* ZnMnIn2O6 [R3]: r2SCAN+U shifted to the HSE06 gap refractive index in the long-wavelength limit 2.24, ε∞ 5.00, optical constant n at 589 nm 2.34, long-wavelength birefringence 0.038, optical birefringence at 589 nm 0.038, Vd 14
* Pt3MgO8 [R-3m]: r2SCAN+rVV10 single-layer strain on separation from the parent crystal -0.3 %, center-to-center distance between adjacent layers in the bulk 4.22 angstrom, minimum interatomic separation between neighbouring layers 2.88 angstrom
* Co2Ni5Pt5 [C2/m]: r2SCAN (remark: metallic, and in good metals electrons carry most of the heat) B/G ratio 2.46, compressional wave velocity 4.88 km/s, speed of sound (transverse waves) 2.50 km/s, average acoustic velocity 2.80 km/s, T_Debye 357 K, theoretical minimum κL 1.0 W/(m·K)
* cubic GeTe(100)/tetragonal NdOBr(001) interface: r2SCAN+rVV10 work of separation 0.38 J m⁻², shortest nearest-neighbour distance across the interface 3.29 angstrom, interface dipole (ID) 0.02 eV
* AgCuSr2P2 [P-6m2]: r2SCAN+SOC SOC-induced valence-band spin splitting 0.00 meV, spin-splitting energy ΔE (CB) 7 meV
* Ta2Mg2O7 [C2/m]: HSEsol mean atomic volume 13.3 Å³ per atom
* ordered NaIn0.5Al0.5Sn2 [P21], temperature: 300: r2SCAN lattice contribution to the c-axis thermal conductivity at room temperature from Boltzmann transport theory at the r2SCAN level 1.13 W/(m·K)
* NiPS [P213]: r2SCAN net magnetization 0.18 μ_B/atom
* cubic Fe(110)/rhombohedral RhF3(10-14) interface: r2SCAN+rVV10 shortest nearest-neighbour distance across the interface 1.95 angstrom, interface dipole (ID) -2.48 eV
* Ta/InP(100) stack: r2SCAN with HSE06 band edges (remark: this method failed a lab check: a barrier's change between two contacts on one III–V crystal; this method failed a lab check: a barrier's change between two nitrides or other such compounds on Si or Ge) ΦBn 0.35 eV, ΦBp 0.99 eV
* AlV6P [Pm-3]: r2SCAN electric field gradient Vzz at V -3.15 ×10²¹ V/m², (Vxx − Vyy)/Vzz at the V site 0.65, modulus of the vanadium nuclear quadrupole coupling e²Qq/h 3.96 MHz, V NQR frequency ν_NQR (highest line) 0.810 MHz, electric field gradient Vzz at Al 0.00 ×10²¹ V/m², electric field gradient Vzz at P 0.00 ×10²¹ V/m²
* ordered Rb0.5K0.5HCl2 [I422]: r2SCAN shifted to the HSE06 gap RI at 589 nm (polarization ⊥ c) 1.66, real part of the refractive index for E ∥ c at 589 nm 1.55
* Li2TeO3 [C2/c]: r2SCAN+rVV10 u_rms(Li) along a at 298 K 0.121 angstrom, √⟨u_b²⟩ of Li at 298 K 0.105 angstrom, rms displacement of Li along c at 298 K 0.134 angstrom, u_rms(Te) along a at 298 K 0.094 angstrom, √⟨u_b²⟩ of Te at 298 K 0.087 angstrom, rms displacement of Te along c at 298 K 0.095 angstrom
* SnSi4Ge2C [Pm]: r2SCAN a-axis lattice constant 6.211 angstrom, lattice parameter b 3.780 angstrom, c-axis lattice parameter 6.643 angstrom, mass per unit volume 4.135 g cm⁻³, mean NN distance 2.183 angstrom, cell angle beta (conventional cell) 90.14 °
* Sr3LaCu2Al2O10 [P21]: r2SCAN rigidity modulus 57 GPa, E-modulus 149 GPa
* Cd2PbCs2Se4 [C2/m]: r2SCAN+rVV10 shifted to the HSE06 gap refractive index in the long-wavelength limit 2.45, ε∞ 6.01, optical constant n at 589 nm 2.66, long-wavelength birefringence 0.069, optical birefringence at 589 nm 0.089, photon energy at which the direct absorption coefficient reaches 1 μm⁻¹ 2.74 eV
* BaAgCs2Br5 [Cmc21]: r2SCAN+rVV10 electron effective mass m* 0.41 m₀
* Pm-3m VTc(100) on Pm-3m RbHgF3(100): r2SCAN+rVV10 with HSE06 band edges (remark: this method failed a lab check: a barrier's change between two metals on one substrate) ΦBn -0.148 eV, ΦBp 2.37 eV
* Cu7Nb [Fm-3m], keeping the CrCu7 lattice: r2SCAN+rVV10 calculated band-gap energy 0.00 eV
* Zn6Nd2Ge3 [P-62m]: r2SCAN+SOC (remark: The undoped crystal's own electrons and holes change the coefficient by 10 μV/K or more up to 10²⁰ per cm³ at 300 K, up to 10²¹ at 600 K and up to 10²¹ at 900 K, and the second set's often at heavier doping and lower temperature too. Those values, of which some even have their sign reversed, hang on the overlap, and on giving electrons and holes the same relaxation time. r2SCAN can close a real gap) σ/τ (undoped, 300 K) 67 ×10¹⁸ per Ω m s, σ/τ (undoped, 600 K) 71 ×10¹⁸ per Ω m s, σ/τ (undoped, 900 K) 77 ×10¹⁸ per Ω m s
* C4H16B2N2 [P-1]: r2SCAN+rVV10 modulus of the nitrogen nuclear quadrupole coupling e²Qq/h 2.97 MHz, N NQR frequency ν_NQR (highest line) 2.69 MHz
* a-La2Si2O7, magnesium at an interstitial site (Mg_i), average over sites, Fermi level at the valence band maximum (VBM), relative to hcp Mg metal: r2SCAN (remark: the same calculation in HSE06 failed its lab check; a learned potential made the glass) formation energy of the +2 charge state -6.74 eV, formation energy of the +1 charge state -2.83 eV, formation energy of the 0 charge state 0.91 eV
* Fr(NH3)2NH2 [C2221]: r2SCAN+rVV10 nitrogen 2p occupation number per atom 4.4, centre of gravity of the occupied N 2p states with respect to the top of the valence band -4.57 eV, hydrogen 1s occupation number per atom 0.5, centre of gravity of the occupied H 1s states with respect to the top of the valence band -7.04 eV
* BaCaMgSb2 [Cmc21]: HSE06+SOC intrinsic Seebeck coefficient along the c axis at room temperature 755 uV/K, intrinsic Seebeck coefficient along the c axis at 600 K 411 uV/K, intrinsic Seebeck coefficient along the c axis at 900 K 289 uV/K